Simulation summary

SrS3 [P-421m], (100) surface, 10.0 Å film; HSE06; surface EA 3.45 eV
AgCuIn2Te4 [I-4], (101) surface, ending in Cu over Te and Ag, from the bulk band edges; HSE06; surface EA 4.35 eV
hexagonal sodium osmium oxide (Na2OsO4) [P-62m], (21-30) surface plane, O termination above Na (out of NaOs), O, O (out of NaO2), NaOs and O, from the bulk band edges; HSE06; surface EA 4.16 eV
tetragonal lead tin sulfide (Pb4SnS5) [I4/m], (110) surface plane, 13.1 Å slab; EV93; surface EA 2.40 eV
monoclinic barium calcium uranium oxide (Ba2CaUO6) [P21/c], (001) surface plane, 2 O termination above CaU, from the bulk band edges; r2SCAN; surface EA 1.93 eV
51R-carborundum (01-12) surface, C (out of Si3C3) termination above SiC (out of Si5C5), Si2C2 (out of Si3C3), a half layer of Si2C2 and Si2C2, from the bulk band edges; HSE06; surface EA 3.35 eV [experiment: SiC (α (hexagonal), P63mc): surface electron affinity 3.3 eV]
monoclinic bismuth oxyselenide (Bi2O2Se) [C2/c], (001) surface plane, 5.7 Å slab; HISS; surface EA 3.78 eV
KRhF6 [R-3], (11-20) surface, 7.5 Å film; HSE06; surface EA 7.51 eV
rhombohedral ordered Mg0.4Zn0.6S0.2Te0.8 (11-20) surface [R3m], 8.6 Å slab; HSEsol; surface EA 3.13 eV
monoclinic ordered In0.75Ga0.25N (001) surface [Cm], a half layer of In termination above N, from the bulk band edges; r2SCAN; surface EA 4.70 eV
triclinic BaCuO2(O2) [P-1], (100) surface plane, O termination above O and O, from the bulk band edges; HSE06; surface EA 3.53 eV
tetragonal magnesium nickel oxide (Mg7NiO8) [P4/mmm], (001) surface plane, Mg2O2 termination above Mg2O2 and MgNiO2, from the bulk band edges; r²SCAN+U; surface EA 0.97 eV
tetragonal germanium (Ge) [P43212], (100) surface plane, film thickness: 11.9 Å, termination: H; HSE06; surface EA 3.58 eV
PdTl2Br2Cl4 [I4/mmm], (101) surface, 11.3 Å film; HSE06; surface EA 5.50 eV
Al2(B3O7)(OH) [Pnma], (001) surface, ending in O over 2 Al, from the bulk band edges; r2SCAN; surface EA 1.70 eV
rhombohedral thallium samarium selenide (TlSmSe2) [R-3m], (0001) surface plane, a half layer of Tl termination above Se, from the bulk band edges; r²SCAN+rVV10 (remark: 4f levels left out); surface EA 2.47 eV
triclinic Cu2ZnSnSeS3 (11-1) surface [P1], SnS2 termination above Cu, from the bulk band edges; HSE06; surface EA 4.28 eV
Sr3W2O9 [C2/c], (110) surface, ending in half a plane of O over O, W, SrO, half a plane of O and SrO, from the bulk band edges; HSE06; surface EA 3.12 eV
monoclinic magnesium manganese(III) oxide (MgMn2O4) [Cm], (11-1) surface plane, a half layer of Mg termination above Mn2O4, from the bulk band edges; r²SCAN+U; surface EA 3.90 eV
monoclinic ordered CuBSe0.5S1.5 (11-1) surface [C2], Se termination above CuB, from the bulk band edges; r2SCAN; surface EA 3.34 eV
tetragonal PrTeCl (001) surface [P4/nmm], a half layer of Cl termination above Pr, from the bulk band edges; r²SCAN+rVV10 (remark: 4f levels left out); surface EA 5.19 eV
triclinic C12H24MgO2 (010) surface [P-1], H (out of H2C) termination above H (out of 4 H), H, a half layer of C, a half layer of C, 3 H (out of 4 H), H, HC (out of H2C) and H2C, from the bulk band edges; HSE06; surface EA -0.67 eV
ZnBeTe2 [I-42d], (101) surface, ending in half a plane of Zn over Te, from the bulk band edges; r²SCAN+rVV10; surface EA 3.08 eV
monoclinic Cr(SO4)F (10-1) surface [C2/c], O termination above CrSO2F, from the bulk band edges; HSE06; surface EA 4.57 eV